Simulation summary

| crystal | space group | functional | lowest optical phonon frequency at Γ (imaginary shown as negative) [cm^-1] | average high-frequency dielectric constant | n∞ (orientational average) |
|---|---|---|---|---|---|
| CdPb2S3 | Immm | r²SCAN | -38.86 | 11.53 | 3.396 |